First-principles data

Task: estimate the r²SCAN result for RbAsF4 in P21, no. 4.
Answer: cell volume V 219.6 Å³, number of formula units Z 2 and volume per atom 18.30 Å³

Task: estimate the HSE result for Pb2Hg2S3Se in R3m, no. 160.
Answer: unit-cell volume (hexagonal axes, 24 atoms) 612.0 Å³

Q: What does GGA-PBEsol give for ilmenite-type LiTaO3?
A: The volume of the conventional unit cell (hexagonal axes) is 333.3 Å³ and the number of formula units Z is 6.

Q: What does r²SCAN give for alpha-CsPbI3 in Pm-3m, no. 221?
A: The unit cell volume is 255.9 Å³ and the number of atoms in the cell is 5.